- Mg2MnAl2V3O19P4HF (space group P1, #1): r2SCAN+U (remark: the magnetic order is undecided) total magnetic moment per formula unit 4.00 μB
- V2TaZrO6 (space group R3, #146): DFT-r2SCAN (remark: another spin order may be lower) total magnetic moment per formula unit 5.0 μB
- SnAg2Te2Se (space group Cm, #8): DFT-HSE06 total magnetic moment 0.00 μB/formula unit
- KSnF3 (potassium trifluorostannate(II)) (space group Imm2, #44): DFT-r2SCAN magnetic moment per formula unit 0.00 μB
- LaNi2Al5 (space group Immm): DFT-r2SCAN magnetic moment 0.00 μB/formula unit
- Pt2YSi2 (space group P4/nmm, #129): DFT-PBEsol net magnetic moment 0.00 μB per formula unit
- NbB2 (niobium diboride) (space group R-3m, #166): DFT-r2SCAN magnetic moment 0.00 μB per formula unit
- VOF (vanadium(III) oxyfluoride) (space group P21, #4): PBE+U (remark: other calculations of this phase find no net moment) magnetic moment 2.00 μB/formula unit
- PtAg3Co3Rh (space group P-4m2, #115): PBEsol+SOC (remark: another spin order may be lower) magnetic moment per formula unit 6.68 μB
- ZnMg2Te3 (space group Cmc21, #36): r2SCAN+rVV10 magnetic moment 0.00 μB/formula unit
- AlTi2C MAX phase: vdW-DF2 magnetic moment per formula unit 0.00 μB
- C6H12CoN8O8 (space group P-1, #2): r2SCAN+rVV10 total spin moment 0.00 μB/formula unit
- MoV2S6 (space group P3m1, #156): r2SCAN+rVV10 (remark: the magnetic order is undecided) total magnetic moment per formula unit 1.95 μB
- NiPt2Co (space group Cmmm, #65): optB86b-vdW (remark: not the ground state) total magnetic moment 0.00 μB per formula unit
- Cu2FeSnS4 (CFTS) (space group P-42m, #111): DFT-r2SCAN magnetic moment 0.00 μB/formula unit
- NiZrGe (space group Pnma, #62): DFT-r2SCAN net magnetic moment 0.00 μB per formula unit
- Zn3MnSe4 (space group P-43m): DFT-r2SCAN net moment 0.00 μB/formula unit
- Ga2Ni9Ge (space group P-3m1, #164): PBEsol+SOC (remark: another spin order may be lower) magnetic moment 1.66 μB/formula unit
- Sr3Ge2As4 (space group C2/c, #15): DFT-r2SCAN total magnetic moment 0.00 μB/formula unit
- VHf5C3 (space group C2/m, #12): DFT-r2SCAN net magnetic moment 0.00 μB per formula unit
- Fe13Ge3 (space group Pm-3m, #221): DFT-HSE06 total spin moment per formula unit 35.32 μB
- RhTe6 (space group R-3, #148): r2SCAN+rVV10 net moment per formula unit 0.00 μB
- AgNbO3 (silver niobate) (space group P-62m, #189): DFT-r2SCAN net moment 0.00 μB/formula unit
- Sr5Ca3Co6Fe2O24 (space group P1): r2SCAN+U total spin moment 26.0 μB/formula unit